First-principles data

## RbK2CaI5 [Immm, orthorhombic]
r²SCAN+rVV10 results
enthalpy of formation: -1.69 eV per atom

## TaW3Cu2 [Cmmm, orthorhombic]
hybrid DFT (HSE06) results
bulk modulus B: 221 GPa

## Ruddlesden-Popper Ba2ZrO4 [I4/mmm, tetragonal], +3% shear strain between [001] and [100]
vdW-DF2 results
remark: doubtful
hole conductivity effective mass (directional harmonic mean): 1.817 m₀

## CaZnAl [R-3m, rhombohedral]
DFT (r2SCAN) results
Ca 3d contribution to N(EF) in states per eV per Ca atom: 0.49
Zn 3d contribution to N(EF) in states per eV per Zn atom: 0.009
Al 3p contribution to N(EF) in states per eV per Al atom: 0.34

## BaZnAuGa2 [Imm2, orthorhombic], on the lattice of BaMgAuGa2
hybrid DFT (HSE06) results
average DOS within approximately ±0.2 eV of the Fermi level: 0.405 states/eV per atom

## rutile HfO2 [P42/mnm], S on O's site, in the growth that favours it most
r²SCAN with HSE06 band edges results
remark: further charges may be stable
E_form at the VBM (q = +4): -3.60 eV
E_form at the VBM (q = +3): -1.69 eV
E_form at the VBM (q = +2): -0.81 eV
E_form at the VBM (q = +1): 0.63 eV
E_form at the VBM (q = 0): 2.00 eV

## Cd6Zn4Se2Te5S3 [Pm, monoclinic]
MACE-MPA-0 (machine-learned potential) results
enthalpy of formation: -0.54 eV per atom

## Mg3ZnSe4 [Pmn21], temperature: 900, bands: hse06, carriers: holes, doping: 19
phonons at Γ and the response to a field (r²SCAN+rVV10) results
static dielectric constant used in AMSET: 7.3
effective POP energy: 38 meV